| Crystal | Space group | Theory | Result |
|---|---|---|---|
| WPt | Pmma | r2SCAN | magnetic moment 0.00 μB/formula unit |
| C5H7S2Cl | Pnma | r2SCAN+D4 | net magnetic moment per f.u. 0.00 μ_B |
| NaCuSn2 | Cmcm | r2SCAN | total magnetic moment 0.00 μB/formula unit |
| CaLaFeMoO6 | Pc | r2SCANh | magnetic moment 3.0 μB/formula unit |
| Zn2AlO2(AsO4) | P2_1/m | r2SCAN+rVV10 | magnetic moment 0.00 μB per formula unit |
| Zn3O | P3 | r2SCAN | net magnetic moment 0.00 μB/formula unit |
| UO2Br2 | Pnma | r2SCAN | net magnetic moment 0.00 μB per formula unit |
| SnV4O12 | C2 | r2SCAN | net magnetic moment 0.00 μB per formula unit |